DFT results

Co9 Dy1 Lu2 [R-3m]
functional: r2SCAN meta-GGA
cell volume (hexagonal axes): 511.9 Å³
number of formula units Z: 3
volume per atom: 14.22 Å³

Au1 Cu2 In2 Sb1 [R-3m]
functional: DFT (PBEsol)
volume of the unit cell (hexagonal axes): 352.4 Å³
number of formula units Z: 3

Ni1 Zn7 [Fm-3m]
functional: SevenNet-0 (machine-learned potential)
cell volume (32 atoms): 444.6 Å³
volume per atom: 13.89 Å³

Ag3Ga [P-3m1]
functional: CHGNet 0.3.0 (machine-learned potential)
unit cell volume (4 atoms): 71.20 Å³
volume per atom: 17.80 Å³

InAl2PAs2 [Imm2]
functional: PET-MAD-S 1.6 (machine-learned potential)
volume of the conventional unit cell (12 atoms): 285.1 Å³

Ni2 Sb2 Sc1 Zr1 [I-42d]
functional: r2SCAN meta-GGA
unit-cell volume (Z = 4): 452.6 Å³

La1 Li1 O7 Sb2 [I-4m2]
functional: PET-OMat-S+D3(BJ) (machine-learned potential)
cell volume: 301.0 Å³
number of atoms in the cell: 22
volume per atom: 13.68 Å³

Fe1 Ge1 Nb1 [P-62m]
functional: r2SCAN meta-GGA
unit cell volume: 131.8 Å³
number of atoms in the cell: 9

O8 Ti3 Zr1 [I-42m]
functional: PET-OMat-S (machine-learned potential)
unit cell volume: 253.4 Å³
number of formula units Z: 2

Cl8 Ge1 Si3 [Pm]
functional: HSE06+D3
conventional cell volume: 358.1 Å³
number of formula units Z: 1
volume per atom: 29.85 Å³

Cd3 Ir3 La2 Th1 [Amm2]
functional: r2SCAN meta-GGA
cell volume V (18 atoms): 411.5 Å³

C7H12O10SZn [Cc]
functional: r2SCAN+rVV10
conventional cell volume: 1164 Å³
number of atoms in the cell: 124

B4 Fe2 Mn1 W3 [Amm2]
functional: SevenNet-l3i5 (machine-learned potential)
cell volume V (20 atoms): 203.0 Å³

AgMg2AlS4 [I-42m]
functional: r2SCAN meta-GGA
unit cell volume (16 atoms): 350.2 Å³

F5 I1 Pb3 [Cmc21]
functional: PET-OMat-S (machine-learned potential)
unit cell volume (36 atoms): 773.6 Å³
volume per atom: 21.49 Å³

Ba3TiO5 [I4/mcm]
functional: PET-OMAD-S+D3(BJ) (machine-learned potential)
unit cell volume: 600.7 Å³
number of atoms in the cell: 36

MgPd7Si2 [I4/mmm]
functional: r2SCAN meta-GGA
volume of the unit cell: 305.0 Å³
number of formula units Z: 2

Bi1 Cs1 Te2 [R3m]
functional: r2SCAN meta-GGA
unit cell volume (hexagonal axes): 498.6 Å³
number of formula units Z: 3

Cu1 Fe2 In1 Se4 [I-42m]
functional: r2SCAN meta-GGA
unit cell volume (Z = 2): 375.5 Å³

K3AuO [Pm-3m]
functional: DFT (PBEsol)
unit cell volume: 140.1 Å³
number of formula units Z: 1
volume per atom: 28.03 Å³

Cd1 Pb1 S2 [P3m1]
functional: MACE-MPA-0 (machine-learned potential)
cell volume (4 atoms): 123.1 Å³

Mg2 Pd3 Zn1 [P4/mmm]
functional: DFT (PBEsol)
volume of the unit cell: 89.40 Å³
number of atoms in the cell: 6

Cr1 Nb3 V2 [Cmmm]
functional: HSE06 hybrid DFT
conventional cell volume: 182.7 Å³
number of formula units Z: 2

Ge4 Se6 Sn1 [C2/m]
functional: DFT (PBEsol)
cell volume V: 504.4 Å³
number of atoms in the cell: 22

Ni5 P1 Tl1 [P4/mmm]
functional: HSE06 hybrid DFT
unit-cell volume: 86.64 Å³
number of atoms in the cell: 7

S6 Sc1 Y3 [Ia-3]
functional: r2SCAN meta-GGA
volume of the conventional unit cell (80 atoms): 1961 Å³

Mn3 Pd2 Pt3 [Cmmm]
functional: r2SCAN meta-GGA
conventional cell volume (Z = 2): 237.1 Å³

Ca2OTe [P4/nmm]
functional: MACE-MPA-0 (machine-learned potential)
unit-cell volume (8 atoms): 184.9 Å³

B1 N2 Sc1 [P-6m2]
functional: rev-vdW-DF2
cell volume V (4 atoms): 56.64 Å³

Mn6 S8 Tm1 [P1]
functional: DFT (PBE)
cell volume V: 236.7 Å³
number of atoms in the cell: 15
volume per atom: 15.78 Å³

In1 Te1 [P-6m2]
functional: PET-OMat-S+D3(BJ) (machine-learned potential)
cell volume: 281.7 Å³
number of atoms in the cell: 8

Co3 Ga1 [Fm-3m]
functional: r2SCAN meta-GGA
volume of the unit cell: 182.7 Å³
number of atoms in the cell: 16
volume per atom: 11.42 Å³